First-principles data

| compound | symmetry | functional | result |
|---|---|---|---|
| CaPdF6 | Fm-3m | DFT-LDA | cell volume V (32 atoms) 540.6 Å³; volume per atom 16.89 Å³ |
| Ga3Sr2Zn6 | No. 189 | r2SCAN meta-GGA | cell volume V (Z = 1) 221.7 Å³ |
| O5WZr | No. 107 | r2SCAN meta-GGA | cell volume V 274.4 Å³; number of atoms in the cell 14 |
| Cu2HgMg15Rh3 | No. 12 | HSE06 hybrid DFT | cell volume V 820.3 Å³; number of atoms in the cell 42 |
| CaMgRb2Sb2 | No. 115 | r2SCAN meta-GGA | cell volume V 225.3 Å³; number of atoms in the cell 6 |
| FeO3Tl | No. 62 | r2SCAN+U | cell volume V 228.8 Å³; number of atoms in the cell 20; volume per atom 11.44 Å³ |
| MgZn5O6 | P31m | rigid-ion Morse (force field) | cell volume V 140.4 Å³; number of atoms in the cell 12 |
| As2Au2CaSr | No. 194 | r2SCAN meta-GGA | cell volume V 282.7 Å³; number of atoms in the cell 12 |